First-principles data

Formula, Symmetry, System, Functional, Result, measured
Pd₂B (110)/PrCuS₂ (001) stack, -, -, r2SCAN+rVV10, shortest nearest-neighbour distance across the interface 1.92 Å; interfacial dipole shift -0.0923 eV, -
Ca₂PbF₈, C2/m, -, DFT-r2SCAN, calculated smallest direct gap including spin–orbit coupling (SOC) 3.42 eV, -
Li2SnSe3, Cc, -, a fit to the RPA's screening (on r2SCAN's bands), inverse screening length 1.13 Å⁻¹, -
NaCl-type HgTe, -, -, DFT-HSE06, calculated electronic band gap 0.0 eV, "HgTe (zincblende, F-43m): band gap 0.0 eV (298 K, zero-gap, direct)"
CaCu₆Ga₂, P4/mmm, -, DFT-r2SCAN, calculated electronic band gap 0.0 eV, -
Lu₂Hf₂O₇, C2/m, (132) face, DFT-r2SCAN, γ_surf 1.3 J/m2, -
PtTaF₆, C2/m, -, DFT (LDA), mean density of states in a window of roughly ±0.2 eV centred on EF 0.464 states/eV per atom, -
Sr₃(BO₃)₂, Pnnm, -, DFT-r2SCAN, rate of change of the band gap with pressure 49.2 meV/GPa; calculated band-gap deformation potential dE_g/d ln V -4.17 eV; calculated slope of the minimum direct gap vs. ln(V/V0) -4.17 eV; B 84.7 GPa, -